Calculated properties

* Cr2CoIr (P4/mmm, no. 123): r2SCAN meta-GGA cobalt site moment 1.23 μB, iridium site moment 0.12 μB
* Rb3(SeO4)F (P-43m, no. 215): r2SCAN meta-GGA volume per atom 21.2 Å³ per atom